{"formula": "C12H28Cl2CuN4O10", "sg": "P-1", "xc": "r2SCAN+rVV10", "Cl quadrupolar coupling magnitude [MHz]": 1.02, "position of the highest-frequency peak in the chlorine NQR spectrum [MHz]": 0.526}
{"formula": "high-temperature La2WO6", "case": "Zr-for-La substitution, Wyckoff position 2a (0, 0.04, 0)", "xc": "HSE06", "remark": "further charges may be stable", "transition level ε(+/0) measured from the VBM [eV]": 3.65, "transition level ε(+/0) measured down from the CBM [eV]": 0.69}
{"formula": "In4PAs2Sb", "sg": "P-4m2", "xc": "HSE06", "remark": "doubtful: it includes the strain energy of another functional's geometry", "formation enthalpy [eV per atom]": -0.3}
{"formula": "Cs2TlCl5", "sg": "Pnma", "xc": "r2SCAN+rVV10", "⟨V_Bader⟩(Cs) [Å3]": 37.7, "⟨V_Bader⟩(Tl) [Å3]": 17.7, "⟨V_Bader⟩(Cl) [Å3]": 32.0}
{"formula": "K3Cu2ZnF9", "sg": "C2", "xc": "r2SCAN+U", "average net Bader charge per K atom [e]": 0.90, "average net Bader charge per Cu atom [e]": 1.44, "average net Bader charge per Zn atom [e]": 1.52, "average net Bader charge per F atom [e]": -0.79}
{"formula": "K2CuMnCl6", "sg": "I4/mmm", "xc": "r2SCAN+U", "net spin moment [μB/atom]": 0.4}
{"formula": "Ag2Au3In", "sg": "Cmmm", "xc": "r2SCAN", "V/N [Å³ per atom]": 18}
{"formula": "GdIBr", "sg": "R3m", "xc": "r2SCAN+rVV10 fit to orders", "spin-wave bandwidth (total-energy mapping method) [meV]": 74, "θCW (fit to energies of magnetic configurations) [K]": 719, "Curie temperature TC in the mean-field approximation (energy-mapping method) [K]": 719, "spin-wave stiffness constant from a fit to the energies of magnetic configurations [meV Å²]": 45}
{"formula": "ScMgIrPd", "sg": "P4mm", "xc": "r2SCAN", "Drude plasma energy ħΩ_p [eV]": 3.12, "rms band velocity at the Fermi level [×10⁵ m/s]": 5.34, "product of resistivity and mean free path [×10⁻¹⁶ Ω m²]": 29.1, "minimum unscreened plasma frequency [eV]": 2.73, "ωp,max [eV]": 3.30, "ρ × λ (best axis) [×10⁻¹⁶ Ω m²]": 27.6}
{"formula": "wurtzite zinc(II) selenide", "case": "B-for-Zn substitution, 1 in every 18 substituted", "xc": "r2SCAN+rVV10", "remark": "doubtful", "substitution energy [eV]": 3.8}
{"formula": "MgPt2In", "sg": "I4/mmm", "case": "+3% biaxial strain in the (001) plane, other dimensions held", "xc": "HSE06", "lowest optical phonon frequency at Γ (imaginary shown as negative) [cm^-1]": 58.06}
{"formula": "C13H19AlCl2N2", "sg": "C2/c", "xc": "r2SCAN+rVV10", "average net Bader charge per N atom [e]": -1.51, "average net Bader charge per H atom [e]": 0.03, "average net Bader charge per Al atom [e]": 2.47, "average net Bader charge per C atom [e]": 0.13, "average net Bader charge per Cl atom [e]": -0.83}
{"formula": "hexagonal diamond Si", "sg": "P63/mmc", "xc": "r2SCAN", "hole effective mass in the ab plane [m_0]": 0.35, "c-axis hole effective mass [m_0]": 0.56, "experiment": "Si (Fd-3m): hole mass 0.49 m_e (300 K)"}
{"formula": "strontium hafnium oxide", "sg": "Cmcm", "case": "at the lattice parameters of SrPtO3", "xc": "PBEsol", "lowest optical phonon frequency at Γ (imaginary shown as negative) [cm^-1]": 53.54, "mean clamped-ion dielectric constant": 4.557, "n_avg (long-wavelength limit, mean over directions)": 2.135}
{"formula": "InAl3Sb4", "sg": "P-43m", "case": "Sb on Al's site", "xc": "r2SCAN+rVV10 with HSE06 band edges", "zero-phonon line (ZPL) for hole capture at q = 0 [eV]": 0.81, "Franck–Condon relaxation energy on hole trapping by the 0 charge state [eV]": 0.07, "free-to-bound emission peak (radiative hole capture, initial q = 0) [eV]": 0.74, "emission bandwidth at room temperature for hole capture by a center of charge 0 [eV]": 0.14}
{"formula": "Hf3NbC4", "sg": "Pm-3m", "xc": "r2SCAN", "formation enthalpy [eV per atom]": -1.0}